DFT results

r²SCAN gives the (310) face of tetragonal CoZnInGa (P4₂nm, tetragonal) (spin-unpolarized) an electron work function of 4.27 eV.
r2SCAN+D3(BJ) predicts that the (001) face of tetragonal Rh₈Sn (I4/mmm, tetragonal) (7.7 Å thick film) has an electron work function of 5.01 eV.
r²SCAN predicts that the (311) surface of cubic Laves phase SrPd2 (Fd-3m) has an electron work function of 3.16 eV.
r2SCAN+rVV10 predicts that the (101̄0) face of hexagonal Sc₂BiTe (P6₃/mmc, hexagonal) has an electron work function of 4.02 eV.
HSE gives the (112̄0) face of rhombohedral BaMg₂Ag₄Zn (R3̄m, rhombohedral) (6.9 Å thick film) an electron work function of 3.19 eV.
GGA-PBEsol predicts that the (11-20) surface of Mg4Rh2SnGe (P-6m2) (4.4 Å film) has an electron work function of 3.93 eV.
r2SCAN+rVV10 gives the (101) face of monoclinic HgGeSe (P2₁/m, monoclinic) (outermost layer Hg, subsurface Ge and Se) an electron work function of 4.31 eV.
r2SCAN+rVV10 gives the (001) face of monoclinic La₆Ge₂Te₃Se (C2/m, monoclinic) (outermost layer Se, subsurface La) an electron work function of 3.80 eV.
r2SCAN+U gives the (001) face of triclinic Cu₁₃O₇ (P1̄, triclinic) an electron work function of 6.07 eV.
r2SCAN+rVV10 predicts that the (130) face of orthorhombic Ca₃As₄ (Fdd2, orthorhombic) (outermost layer half a plane of As, subsurface 2 Ca (out of 3 Ca) and 2 As) has an electron work function of 3.87 eV.
r²SCAN gives the (100) surface of PrTi2Al20 (Fd-3m) (ending in 4 Al over Al) an electron work function of 4.35 eV.
r2SCAN+SOC predicts that the (110) surface of YPd2Ga (Pnma) (7.6 Å film) has an electron work function of 3.94 eV.
r²SCAN predicts that the (101) face of tetragonal MnPd₄ (I4/m, tetragonal) (outermost layer Pd, subsurface Pd, Pd and Pd) has an electron work function of 4.78 eV.
r²SCAN predicts that the (001) face of orthorhombic Ti₃Sn has an electron work function of 4.15 eV.
TM gives the (001) face of monoclinic Au₃Ag₂In (P2/m, monoclinic) (6.4 Å thick film) (remark: doubtful: the k-mesh, or the interpolation on it, may be too coarse) an electron work function of 4.49 eV.
r²SCAN predicts that the (001) surface of Ca2FePtO6 (P21/c) (ending in 2 O over FePt) has an electron work function of 6.09 eV.